First-principles data

r²SCAN run on spinel CdTm2S4, at 600 K finished: lattice contribution to the thermal conductivity = 3.2 W/(m K), isotopically pure lattice thermal conductivity = 3.2 W/(m K), lattice thermal conductivity at a crystallite size of 100 nm = 1.7 W/(m K), thermal diffusivity of the lattice = 1.9 mm²/s, C_V/V = 1.66 MJ/(m³ K), heat-capacity-weighted relative anharmonic linewidth (% of phonon frequency) = 3.6